DFT results

C12H14N2O4SZn [P-1]; r2SCAN+rVV10; electron effective mass: 4.50 m_e
Ba₂La₃Cu₂CmO₁₀ [Amm2]; r²SCAN; electron effective mass: 9.80 m_e